Within r2SCAN, Sn<sub>2</sub>Ge<sub>2</sub>TeSe<sub>3</sub> in Cm, monoclinic is found to have a unit-cell volume of 432.8 Å³ and a number of atoms in the cell of 16.
Within r²SCAN+rVV10, Hf<sub>2</sub>CuNi in Amm2, orthorhombic is found to have a cell volume of 130.2 Å³ and a number of formula units Z of 2.
YInTe<sub>3</sub> in Ama2, orthorhombic was studied in r²SCAN+rVV10, where its cell volume (20 atoms) equals 754.2 Å³ and its volume per atom equals 37.71 Å³.
Within SevenNet-0 (machine-learned potential), PtPdSi in F-43m, cubic is found to have a unit cell volume of 189.0 Å³, a number of formula units Z of 4 and a volume per atom of 15.75 Å³.
Ga<sub>2</sub>InP<sub>3</sub> in P3m1, trigonal was studied in GFN1-xTB (tight binding), where its cell volume equals 140.7 Å³ and its number of formula units Z equals 1.
Zn<sub>2</sub>SSe in P3m1, trigonal was studied in PET-OMat-S (machine-learned potential), where its cell volume equals 175.2 Å³ and its number of formula units Z equals 2.
C<sub>21</sub>H<sub>14</sub>ClNO in P-1, triclinic was studied in r²SCAN+rVV10, where its cell volume V equals 759.2 Å³ and its number of atoms in the cell equals 76.
Within HSE06+D3, SbPS<sub>4</sub> in C222<sub>1</sub>, orthorhombic is found to have a unit cell volume (Z = 4) of 577.4 Å³.